Compound  Space group  Theory  Specific heat c at T = 300 K [J g⁻¹ K⁻¹]
ferroelectric lithium tantalate  R3c  DFT (r2SCAN)  0.408
Ga$_{2}$GeSe  I$\bar{4}$2d  DFT (r2SCAN)  0.325
Mg$_{2}$HfO$_{4}$  C2/m  DFT (r2SCAN)  0.452
zinc-blende magnesium sulfide  -  DFT (r2SCAN)  0.778
ordered Sn$_{0.75}$Ge$_{0.25}$O$_{2}$  Immm  DFT (r2SCAN)  0.395
Ba$_{4}$Mn$_{3}$O$_{10}$  Cmce  r²SCAN+U  0.395
B-vanadium pentoxide  -  DFT (r2SCAN)  0.686
NaCl-type tin telluride  -  r²SCAN+rVV10  0.212